At the PBEsol+DMFT level, Co2Pt3Cu (P4/mmm) shows a Sommerfeld coefficient γ of 104.70 mJ/(mol K²).
At the PBEsol+DMFT level, Hf2TiSe3Te3 (P3m1) (P = 1 GPa) shows a Sommerfeld coefficient γ of 5.445 mJ/(mol K²).
At the PBEsol+DMFT level, Hf6NiGa2 (P-62m) shows a Sommerfeld coefficient γ of 23.148 mJ/(mol K²).
According to PBEsol+DMFT, RhCo2Ni8 (C2/m) (under biaxial strain of -1.6% in the (010) plane) has a Sommerfeld coefficient γ of 183.6 mJ/(mol K²).
According to PBEsol+DMFT, Sc3TiCu4 (P4/mmm) has a Sommerfeld coefficient γ of 26.672 mJ/(mol K²).
According to PBEsol+DMFT, TiVO4(010) surface (Imm2) (thickness t = 3.8 Å) has a Sommerfeld coefficient γ of 20.688 mJ/(mol K²).
According to PBEsol+DMFT, PdAgSb4 (P4/mmm) has a Sommerfeld coefficient γ of 5.610 mJ/(mol K²).
According to PBEsol+DMFT, LaTiGe (P4/nmm) has a Sommerfeld coefficient γ of 12.870 mJ/(mol K²).